Computed values

| Crystal | Space group | Case | Functional | Result |
|---|---|---|---|---|
| HfSeTe | Cm | two-dimensional crystal, 1 layer | rVV10 | cleavage energy 0.38 J/m^2 |
| ScSbO4 | Cmmm | - | HSE | calculated Eg 3.46 eV |
| V₃O₂F₅ | Immm | at 300 K | r2SCAN+U | 50% thermal conductivity accumulation frequency 49 1/cm; 90% thermal conductivity accumulation frequency 164 1/cm |
| KSrYB₂O₆ | P2₁/m | - | r2SCAN + SOC | spin-splitting energy ΔE (VB) 0.00 meV; valence-band spin-splitting constant 0.00 eV Å; spin-orbit-induced spin splitting in the conduction band 0.00 meV; conduction-band spin-splitting coefficient α 0.00 eV Å |